Simulation summary

Task: estimate the r2SCAN result for tetragonal LaCo2B2 in I4/mmm.
Answer: total spin moment 0.00 μB/formula unit

Task: estimate the r2SCAN result for trigonal LiHfCdB3 in P-3m1.
Answer: total spin moment 0.00 μB/formula unit

Task: estimate the r2SCAN result for rhombohedral PbSnF6 in R-3.
Answer: total spin moment 0.00 μB/formula unit

Task: estimate the HSE06 result for tetragonal Ag4WO5 in P42_12.
Answer: total spin moment 0.00 μB/formula unit

Q: What does r2SCAN+rVV10 give for tetragonal PtCuZn2 in I4/mmm?
A: The total spin moment is 0.00 μB/formula unit.

Q: What does r2SCAN+rVV10 give for monoclinic CaCd2Te3 in Cc?
A: The total spin moment is 0.00 μB/formula unit.

Q: What does r2SCAN give for orthorhombic SrAg10Al2 in Immm?
A: The total spin moment is 0.00 μB/formula unit.

Q: What does LDA give for Fe2Pd3Pt2Ni in Amm2 (remark: another spin order may be lower)?
A: The total spin moment is 7.34 μB/formula unit.

Task: estimate the r2SCAN+rVV10 result for CsK2Ag3P2 in R-3m.
Answer: total spin moment 0.00 μB/formula unit

Q: What does r2SCAN+D4 give for Zn4GeSb4 in P-43m?
A: The total spin moment is 0.00 μB/formula unit.

Task: estimate the r2SCAN result for monoclinic Ba2Sr3In2 in C2/m.
Answer: total spin moment 0.04 μB/formula unit

Q: What does rev-vdW-DF2 give for rhombohedral AgAuReCl6 in R3 (remark: another spin order may be lower)?
A: The total spin moment is 3.00 μB/formula unit.

Task: estimate the PBE result for K2LiNiH6 in Fm-3m.
Answer: total spin moment 0.00 μB/formula unit

Q: What does r2SCAN give for MgMnNiRh in F-43m?
A: The total spin moment is 4.57 μB/formula unit.

Task: estimate the rev-vdW-DF2 result for monoclinic SBr2 in Cc.
Answer: total spin moment 0.00 μB/formula unit

Q: What does r2SCAN0 give for trirutile Li2GeF6?
A: The total spin moment is 0.00 μB/formula unit.

Task: estimate the HSE06 result for rhombohedral TbBiO3 in R-3 (remark: 4f moments left out).
Answer: total spin moment 0.00 μB/formula unit

Task: estimate the r2SCAN result for Ba2MgAsP in Cmc21.
Answer: total spin moment 0.00 μB/formula unit

Task: estimate the r2SCAN result for tetragonal NiAuIn4 in P4/mmm.
Answer: total spin moment 0.00 μB/formula unit

Task: estimate the r2SCAN result for triclinic K4Mg3BeTe4Cl4 in P1.
Answer: total spin moment 0.00 μB/formula unit

Q: What does r2SCAN give for monoclinic Na2Mg2NiAl22Ti2O41 in C2/m?
A: The total spin moment is 0.00 μB/formula unit.

Q: What does r2SCAN+U+rVV10 give for trigonal NaNiPO4·3H2O in P3 (remark: the magnetic order is undecided)?
A: The total spin moment is 2.00 μB/formula unit.

Q: What does r2SCAN+U+rVV10 give for triclinic KHg2MnCl8 in P-1?
A: The total spin moment is 0.00 μB/formula unit.

Task: estimate the HSE06 result for tetragonal RbSr2Y2Ge2O8(AsO4) in I4_1/acd.
Answer: total spin moment 0.00 μB/formula unit

Q: What does r2SCAN give for triclinic Li3Co2(PO4)(P2O7) in P1?
A: The total spin moment is 0.00 μB/formula unit.

Q: What does r2SCAN+rVV10 give for hexagonal Li2CaOS in P6_3/mmc?
A: The total spin moment is 0.00 μB/formula unit.

Task: estimate the r2SCAN result for monoclinic Na3ZnNi4O8 in P2/m (remark: the magnetic order is undecided).
Answer: total spin moment 0.00 μB/formula unit

Q: What does r2SCAN give for CrPt6Ag in P4/mmm?
A: The total spin moment is 0.00 μB/formula unit.

Q: What does r2SCAN give for orthorhombic Y2Ni5Cu5 in Pmmm?
A: The total spin moment is 0.00 μB/formula unit.

Q: What does rMS-RPBEl give for tetragonal Pb2VO4 in I4/mmm (remark: other calculations of this phase find no net moment)?
A: The total spin moment is 1.00 μB/formula unit.

Q: What does r2SCAN give for orthorhombic Sc3Se2 in Pnma?
A: The total spin moment is 0.00 μB/formula unit.

Task: estimate the LDA result for orthorhombic VTaO4 in Cmmm (remark: other calculations of this phase find no net moment).
Answer: total spin moment 1.94 μB/formula unit